Calculated properties

According to DFT (LDA), TiO2-II has a unit cell volume of 119.4 Å³ and a number of atoms in the cell of 12.

At the rev-vdW-DF2 level, WHfS2Se2 [P3m1] shows a unit cell volume (Z = 1) of 127.8 Å³.

At the DFT-r2SCAN level, Al3B8 [No. 65] shows a unit cell volume (Z = 2) of 195.4 Å³.

At the DFT-r2SCAN level, Nb8Tc2O25 [I-4] shows a unit cell volume of 958.3 Å³ and a number of formula units Z of 2.

At the r²SCAN+rVV10 level, Sb2TeI [No. 166] shows a unit cell volume (hexagonal axes) of 862.1 Å³ and a number of formula units Z of 6.

According to SevenNet-l3i5 (machine-learned potential), Cu6AlSn [Pmm2] has a unit cell volume of 107.1 Å³, a number of atoms in the cell of 8 and a volume per atom of 13.39 Å³.

At the r²SCAN+SOC level, YZn2Al [Amm2] shows a unit cell volume (Z = 4) of 295.4 Å³.

According to DFT-PBE, UB4 [No. 47] has a unit cell volume of 101.9 Å³ and a number of atoms in the cell of 10.

At the MACE-MPA-0 (machine-learned potential) level, PtNiCuAl3 [No. 99] shows a unit cell volume (6 atoms) of 78.99 Å³.

At the DFT-PBEsol level, α-Mg3Bi2 [No. 164] (remark: doubtful: the cell isn't fully relaxed) shows a unit cell volume (Z = 1) of 144.6 Å³.

According to DFT-PBE, W2B [No. 140] has a unit cell volume (12 atoms) of 148.9 Å³.

According to DFT-r2SCAN, MnFe2PtNi4 [No. 38] has a unit cell volume of 192.4 Å³, a number of atoms in the cell of 16 and a volume per atom of 12.03 Å³.

According to DFT-PBEsol, CdZnTe2 [No. 122] has a unit cell volume of 493.5 Å³, a number of formula units Z of 4 and a volume per atom of 30.85 Å³.

At the DFT-r2SCAN level, In4Al3NSb6 [No. 160] shows a unit cell volume (hexagonal axes, 42 atoms) of 1252 Å³ and a volume per atom of 29.82 Å³.

At the DFT-r2SCAN level, KMo2O6 [No. 83] shows a unit cell volume (Z = 5) of 579.6 Å³.

At the r²SCAN+rVV10 level, Fr3BiBr6 [No. 84] shows a unit cell volume (Z = 2) of 797.0 Å³.